Computed values

DFT (PBEsol) run on Cd2Zn2SeTe3 in No. 25 finished: unit cell volume = 235.5 Å³, number of atoms in the cell = 8, volume per atom = 29.44 Å³
DFT (r2SCAN) run on TiPdGe in No. 186 finished: unit cell volume (6 atoms) = 95.96 Å³
hybrid DFT (HSE06) run on La4Ga2O9 in No. 14 finished: volume of the conventional unit cell (Z = 4) = 976.8 Å³
DFT (r2SCAN) run on Ca3IrO6 in No. 148 finished: unit cell volume (hexagonal axes) = 833.1 Å³, number of formula units Z = 6
rigid-ion Morse (force field) run on Mg4SnGeO8 in No. 216 finished: cell volume V = 618.0 Å³, number of atoms in the cell = 56, volume per atom = 11.04 Å³
MACE-MPA-0 (machine-learned potential) run on Mg2Cd2HgTe5 in No. 44 finished: unit cell volume = 720.6 Å³, number of formula units Z = 2, volume per atom = 36.03 Å³
SevenNet-l3i5 (machine-learned potential) run on Cu3Sn in No. 221 finished: volume of the conventional unit cell (Z = 1) = 57.83 Å³
DFT (r2SCAN) run on V2CuGa in Ama2 finished: unit cell volume (Z = 4) = 212.1 Å³